DFT results

1. ScAlPAs (space group I41md): PBEsol unit cell volume (16 atoms) 292.2 Å³
2. MnRb2S2 (space group Ibam, #72): r2SCAN+rVV10 volume of the unit cell 573.8 Å³, number of atoms in the cell 20
3. PbF2 (space group P21/m): HSE06 cell volume V 110.9 Å³, number of formula units Z 2
4. BaAuCdGe2 (space group I-4m2): PET-OMat-S (machine-learned potential) unit cell volume 244.5 Å³, number of atoms in the cell 10
5. CdGe12Ni7O32 (space group Cm, #8): r2SCAN+U cell volume V (104 atoms) 1081 Å³, volume per atom 10.39 Å³
6. GeIrRu3Si2Zr2 (space group Amm2, #38): PET-OMat-S (machine-learned potential) cell volume V 278.4 Å³, number of formula units Z 2, volume per atom 15.47 Å³
7. Br4Cs2F2GeSn (space group Pm, #6): vdW-DF2 unit cell volume 336.0 Å³, number of formula units Z 1, volume per atom 33.60 Å³
8. Cd2Nb (space group P6/mmm, #191): PBEsol unit-cell volume 56.79 Å³, number of atoms in the cell 3, volume per atom 18.93 Å³
9. NTa2 (space group I41/amd, #141): LDA cell volume V 153.4 Å³, number of atoms in the cell 12
10. GeNi2Pd2Si3 (space group Pm, #6): PET-OMat-S (machine-learned potential) unit-cell volume (8 atoms) 111.7 Å³
11. PdSiTa (space group Pnma, #62): r2SCAN unit cell volume (12 atoms) 179.0 Å³
12. AgLaSe2 (space group P21/c, #14): r2SCAN cell volume (Z = 4) 407.2 Å³
13. PPd4 (space group I41/a, #88): r2SCAN+rVV10 conventional cell volume 292.4 Å³, number of atoms in the cell 20
14. AlHfN2 (space group P-3m1, #164): PET-OMat-S (machine-learned potential) cell volume V 41.66 Å³, number of atoms in the cell 4, volume per atom 10.41 Å³
15. AgCuK2O4 (space group Pmmm, #47): r2SCAN+rVV10 volume of the conventional unit cell 116.2 Å³, number of formula units Z 1
16. BiMgZn (space group C2/m, #12): rVV10 unit-cell volume (Z = 4) 302.7 Å³